With r2SCAN+rVV10, we obtain for C<sub>2</sub>H<sub>10</sub>AlB<sub>5</sub>N<sub>2</sub>O<sub>10</sub> (Pc) a closest N–H contact distance of 1.03 Å, a closest H–C contact distance of 1.09 Å, a closest B–O contact distance of 1.35 Å and a closest Al–O contact distance of 1.72 Å.